Computed values

RPBE gives TaCo2Ni (Pmm2) (remark: another spin order may be lower) a net magnetic moment of 2.28 μB/formula unit.